{"compound": "AlNa3As2", "space_group": "Ibam, No. 72", "method": "HSE", "computed Eg [eV]": 1.64}
{"compound": "Ag2LiCs3Te3", "space_group": "Amm2, No. 38", "method": "r2SCAN+rVV10", "magnetic moment [μB/atom]": 0.00}